DFT results

Crystal, Symmetry, Theory, Result
trigonal C6H18Cl2N18O4Zn, #143, r2SCAN+rVV10, avg. Bader charge (Zn) 1.30 e; avg. Bader charge (C) 1.36 e; avg. Bader charge (O) -1.06 e; avg. Bader charge (N) -0.83 e; avg. Bader charge (H) 0.40 e; avg. Bader charge (Cl) 1.28 e
Nd2Ni2In, P4/mbm, r2SCAN, avg. Bader charge (Nd) 1.31 e; avg. Bader charge (Ni) -0.98 e; avg. Bader charge (In) -0.66 e
monoclinic O2P, #11, r2SCAN+rVV10, avg. Bader charge (P) 3.09 e; avg. Bader charge (O) -1.54 e
SrY8, Fmmm, r2SCAN, avg. Bader charge (Sr) 0.96 e; avg. Bader charge (Y) -0.04 e
tetragonal BiZn2Zr5, #140, r2SCAN, avg. Bader charge (Zr) 0.98 e; avg. Bader charge (Zn) -1.57 e; avg. Bader charge (Bi) -1.78 e
tetragonal InLa2Zn, #123, r2SCAN, avg. Bader charge (La) 1.16 e; avg. Bader charge (Zn) -1.15 e; avg. Bader charge (In) -1.16 e
L21 Mn2SiV, -, r2SCAN, avg. Bader charge (Mn) -0.24 e; avg. Bader charge (V) 0.93 e; avg. Bader charge (Si) -0.45 e
ZrRhSi3, Cmmm, r2SCAN, avg. Bader charge (Zr) 1.64 e; avg. Bader charge (Rh) -2.13 e; avg. Bader charge (Si) 0.16 e
tetragonal HfInIrMg, #99, r2SCAN, avg. Bader charge (Mg) 1.58 e; avg. Bader charge (Hf) 1.46 e; avg. Bader charge (Ir) -2.10 e; avg. Bader charge (In) -0.95 e
rhombohedral F6NiTe, #148, r2SCAN+U, avg. Bader charge (Ni) 1.53 e; avg. Bader charge (Te) 2.81 e; avg. Bader charge (F) -0.72 e
triclinic IrPt6Rh2, #2, r2SCAN, avg. Bader charge (Rh) 0.27 e; avg. Bader charge (Ir) 0.13 e; avg. Bader charge (Pt) -0.11 e
trigonal FeMgO6Te, #149, r2SCAN+U, avg. Bader charge (Mg) 1.79 e; avg. Bader charge (Fe) 1.98 e; avg. Bader charge (Te) 3.44 e; avg. Bader charge (O) -1.20 e
orthorhombic Sc2Zn, #62, r2SCAN, avg. Bader charge (Sc) 1.27 e; avg. Bader charge (Zn) -2.54 e
SrPdPtGe2, I-4m2, r2SCAN, avg. Bader charge (Sr) 1.43 e; avg. Bader charge (Pd) -0.51 e; avg. Bader charge (Pt) -0.97 e; avg. Bader charge (Ge) 0.02 e
CsGe3TaO9, P-6c2, r2SCAN, avg. Bader charge (Cs) 0.91 e; avg. Bader charge (Ge) 2.53 e; avg. Bader charge (Ta) 3.13 e; avg. Bader charge (O) -1.29 e
orthorhombic Pd3Sb, #59, r2SCAN, avg. Bader charge (Pd) -0.19 e; avg. Bader charge (Sb) 0.58 e
monoclinic Ag3PtSr3, #12, r2SCAN, avg. Bader charge (Sr) 1.35 e; avg. Bader charge (Pt) -1.33 e; avg. Bader charge (Ag) -0.91 e
orthorhombic AsBeH, #26, r2SCAN, avg. Bader charge (Be) 1.61 e; avg. Bader charge (As) -0.75 e; avg. Bader charge (H) -0.86 e
KCuFeS2, I-4m2, r2SCAN, avg. Bader charge (K) 0.83 e; avg. Bader charge (Cu) 0.44 e; avg. Bader charge (Fe) 0.94 e; avg. Bader charge (S) -1.11 e
Ac3AgHg2, Cmmm, r2SCAN, avg. Bader charge (Ac) 1.44 e; avg. Bader charge (Ag) -1.40 e; avg. Bader charge (Hg) -1.46 e
orthorhombic AgAu3Ca, #63, r2SCAN, avg. Bader charge (Ca) 1.48 e; avg. Bader charge (Ag) 0.01 e; avg. Bader charge (Au) -0.50 e
monoclinic AgInSSe, #9, r2SCAN+rVV10, avg. Bader charge (Ag) 0.38 e; avg. Bader charge (In) 1.24 e; avg. Bader charge (Se) -0.74 e; avg. Bader charge (S) -0.88 e
Ni2PtTe6, C2/m, r2SCAN+rVV10, avg. Bader charge (Ni) 0.08 e; avg. Bader charge (Pt) -0.46 e; avg. Bader charge (Te) 0.05 e
hexagonal BLaPdPt3, #191, r2SCAN, avg. Bader charge (La) 1.71 e; avg. Bader charge (Pd) -0.30 e; avg. Bader charge (Pt) -0.58 e; avg. Bader charge (B) 0.31 e